First-principles data

| formula | space group | case | method | remark | E_form [eV per atom] | measured |
|---|---|---|---|---|---|---|
| CaCu2GaSi | I4mm | - | HSE06 hybrid DFT | - | -0.33 | - |
| monoclinic Ir1 P3 Si3 | P21, #4 | - | r2SCAN meta-GGA | - | -0.50 | - |
| hexagonal Mo3 Ni2 O8 | P63mc, #186 | - | optB88-vdW | - | -1.77 | - |
| orthorhombic As1 Hg1 P1 | Pbcm, #57 | SL with (m, n) = (2, 2) | mBEEF | doubtful: it includes the strain energy of another functional's geometry | 0.10 | - |
| cubic Cu2 O1 Ti4 | Fd-3m, #227 | - | r2SCAN meta-GGA | - | -0.97 | - |
| monoclinic Cd3 Fe2 Li5 Mn2 Rb7 Se14 | Cm, #8 | - | r2SCAN+rVV10 | - | -1.15 | - |
| rock-salt hafnium monocarbide | - | - | HSE06 hybrid DFT | - | -1.03 | formation enthalpy -209.7 kJ/mol (fcc) |
| monoclinic Cl2 Mg1 Ni2 O6 Se2 | C2/m, #12 | - | r2SCAN+U | - | -1.32 | - |
| Zr2TiOs3 | P-3m1 | - | PET-OMAD-S (machine-learned potential) | - | -0.52 | - |
| trigonal Ag2 P4 Pb3 Zn2 | P-3m1, #164 | - | HSE06 hybrid DFT | doubtful: it includes the strain energy of another functional's geometry | 0.01 | - |
| monoclinic Bi4 Gd1 La3 Y4 | C2/m, #12 | - | r2SCAN meta-GGA | - | -0.82 | - |
| EuRhF6 | Fm-3m | - | r2SCAN meta-GGA | - | -2.83 | - |